{"formula": "CsMg2Cd2As3", "sg": "Pmmm", "case": "Zn substituting for Cd, 1 in 8", "xc": "HSE06 hybrid DFT", "remark": "doubtful: it includes the strain energy of another functional's geometry", "substitution energy [eV]": -0.17}
{"formula": "Sc12TiIn3", "sg": "P4/mmm, #123", "case": "Al_In (site 1 of 2), on 1 of 6 sublattice sites", "xc": "PET-OMAD-S (machine-learned potential)", "substitution energy [eV]": 0.23}
{"formula": "Pd9CuZn2", "sg": "P4/mmm, #123", "case": "Ga_Zn, on 1 of 8 sublattice sites", "xc": "optB88-vdW", "remark": "doubtful: it includes the strain energy of another functional's geometry", "substitution energy [eV]": -0.39}
{"formula": "Zr3GaN", "sg": "Cmcm, #63", "case": "H_N, on 1 of 6 sublattice sites", "xc": "DFT-LDA", "remark": "doubtful: it includes the strain energy of another functional's geometry", "substitution energy [eV]": 4.36}
{"formula": "CaYNi2As2", "sg": "P63/mmc, #194", "case": "Cu_Ni, on 1 of 12 sublattice sites", "xc": "DFT (PBEsol)", "substitution energy [eV]": 0.23}
{"formula": "wurtzite BP", "case": "Sb_P, on 1 of 36 sublattice sites", "xc": "SevenNet-l3i5 (machine-learned potential)", "substitution energy [eV]": 2.31}
{"formula": "InGa6P7", "sg": "P1, #1", "case": "Ge_P (site 4 of 4), on 1 of 21 sublattice sites", "xc": "DFT (PBEsol)", "substitution energy [eV]": 1.56}
{"formula": "Zn3Si3WO12", "sg": "R3, #146", "case": "Hg_Zn, on 1 of 6 sublattice sites", "xc": "DFT (PBEsol)", "substitution energy [eV]": 2.48}